CsNaTl2Cl4 (Imma) by r2SCAN+rVV10 => distance to the convex hull 94 meV per atom, E_coh per atom 3.12 eV/atom, mass per unit volume 4.54 g cm⁻³, heat of formation with spin-orbit effects included -1.590 eV/atom
Al(100) deposited on Cr3C2(001) by r2SCAN+rVV10 => W_sep 3.89 J m-2, shortest interatomic distance across the interface 2.13 Å, V_CPD -0.503 eV
TiTa2W (Fm-3m) by r²SCAN => enthalpy of formation -0.02 eV/atom
La2Ni2Zn (No. 15) by r²SCAN => ρλ along the worst axis 28.8 ×10⁻¹⁶ Ω m²
diamond cubic elemental silicon, carbon at an interstitial site next to a platinum substitutional by HSE (remark: Pt_Si–C_i can rearrange into a lower defect) => E_b (p-type limit, E_F = E_v, energy released on pairing) 1.09 eV, E_b (n-type limit, E_F = E_c, energy released on pairing) 1.72 eV
HfBi (No. 63) by r²SCAN => Fermi-level DOS projected onto Hf 5d orbitals (per eV per Hf atom) 0.77, Fermi-level DOS projected onto Bi 6s orbitals (per eV per Bi atom) 0.011, Fermi-level DOS projected onto Bi 6p orbitals (per eV per Bi atom) 0.16
NdOs4Sb12 (Im-3) by r²SCAN => total DOS at the Fermi energy calculated with SOC 0.58 per eV per atom
W5As4 (No. 87) by r²SCAN => average Bader volume of W 15.2 Å³, average Bader volume of As 19.1 Å³
scheelite-type rubidium perrhenate(111) slab by r2SCAN+rVV10 => surface energy 0.32 J m-2
eta-AuSn4 (Ccce), +1.6% biaxial strain in the (001) plane, other dimensions held by r²SCAN => minimum optical phonon frequency ω_min at the Γ point (imaginary modes negative) 30.84 cm^-1
Sr2Au2BiAs (No. 187) by HSE => calculated band gap 0.00 eV
Ba3Zn2Sn4 (No. 12), biaxial ε_∥ = +1%, (001) plane by SevenNet-l3i5 (machine-learned potential) => energy relative to the unstrained structure 1.147 meV per atom, half-trace of the in-plane stress tensor (compression negative) 0.540 GPa
ordered Ge0.25Sn0.625Si0.125 (No. 35), under biaxial strain of +3% in the (001) plane, other dimensions fixed by SevenNet-0 (machine-learned potential) => energy relative to the unstrained structure 16.94 meV per atom, half-trace of the in-plane stress tensor (compression negative) 2.509 GPa
BaPt2Zn2 (No. 139), pressure: 2 GPa by HSE => calculated band gap 0.00 eV
Ba2Co(SeO3)2Cl2 (Pnnm) by r2SCAN+U => rms displacement of Ba along the a axis at 298 K 0.095 Å, b-axis RMS displacement of Ba at 298 K 0.111 Å, Ba c-axis RMS displacement at 298 K 0.103 Å, rms displacement of Co along the a axis at 298 K 0.107 Å, b-axis RMS displacement of Co at 298 K 0.097 Å, Co c-axis RMS displacement at 298 K 0.079 Å
Sr0.5Pb0.5ZrO3/BaSnO3 on BaSnO3(001) by a dielectric-dependent hybrid + spin-orbit coupling (remark: this method failed a lab check: barrier for electrons) => conduction band discontinuity ΔE_c (positive if higher in BaSnO3) -2.539 eV
BaNiSn2 (No. 63) by r²SCAN => shear modulus G 32.3 GPa, elastic modulus 81.8 GPa, Poisson's ratio (μ) 0.27, mass per unit volume 6.86 g cm⁻³, bulk modulus of elasticity 57.7 GPa, universal elastic anisotropy index 0.27
zirconium disulphide (No. 166) by r2SCAN+rVV10 => m_e* 0.64 m_0
LaPd2Al10 (No. 69) by r²SCAN => unscreened Drude ħω_p 5.14 eV, smallest principal Drude plasma energy ħω_p 4.19 eV, lowest plasmon frequency 15.00 eV, plasmonic FOM (−Re ε/Im ε) at 633 nm 0.55, solar-weighted absorptance of an optically thick sample 27 %, fraction of daylight transmitted by a 10-nm-thick film 14 %
MgIr6Si4 (No. 187) by r²SCAN => ε_2^inter(0.5 eV) 47, ε_2^inter(0.75 eV) 22, ε_2^inter(1 eV) 20, ε_2^inter(1.25 eV) 23, ε_2^inter(1.5 eV) 26, ε_2^inter(2 eV) 19
CoRu3 (P-3m1) by PBEsol+DMFT at 600 K with a fixed double counting => percentage of magnetic-ion-derived states at the poorer edge of the DMFT gap E_g, reported as 0 if E_g is zero or set by a wide band 0.00 %
Zn13Al16 (No. 217) by r²SCAN => average Bader volume of Zn 17.4 Å³, average Bader volume of Al 14.7 Å³
Cu2ZnSiS4 (Pmn21), on the r2SCAN structure by r2SCAN's gap plus its shift to 300 K, by r2SCAN's harmonic phonons, and in part a learned potential's expansion of a structure that it relaxed and DFT didn't => calculated band gap 1.60 eV; vs expt.: band gap = 3.25 eV (orthorhombic, wurtzite-derived)
LiZn2GaS4 (No. 121) by HSE => calculated E_g^dir 3.74 eV